DFT results

trigonal TaRuVN3 in #143
functional: vdW-DF-cx
remark: doubtful: it includes the strain energy of another functional's geometry
formation energy: -0.7 eV per atom

tetragonal KCu2SiS2F3 in #81
functional: HSE06
formation energy: -1.8 eV per atom

monoclinic Al2Si2O5(OH)4 in #9
functional: r2SCAN+rVV10
exfoliation energy: 32.4 meV/Å²
exfoliation energy: 44 meV/atom
exfoliation energy without relaxing the layer: 64.3 meV/Å²
layer step in vacuum level: 1.90 eV

trigonal Zr3C2N in #164
functional: r²SCAN
phonon-limited resistivity at 300 K: 12 μΩ cm